When Ge1 Ni6 Sc4 Si1 (space group No. 164) (+1.6% uniaxial strain along [11-20]) is calculated with LDA, the density of states within about 0.4 eV of the Fermi level is 0.646 states/eV per atom.